First-principles data

Formula; Space group; System; Functional; me* (HSE06, lightest direction) [m_0]; Effective mass m* of electrons along the axis of largest mass from the HSE06 hybrid functional [m_0]; Conduction-band DOS effective mass from HSE06 [m_0]; Assured electron density-of-states effective mass (HSE06) [m_0]; HSE06 Fermi surface complexity factor for electrons; Assured electron Fermi-surface complexity factor Nv*K* at the HSE06 level
cubic TlBa2NbO6; Fm-3m; carriers: electrons; a calculation of masses (PBEsol's bands fitted to HSE06's, without spin-orbit coupling); 0.34; 0.34; 0.70; 0.70; 2.9; 2.9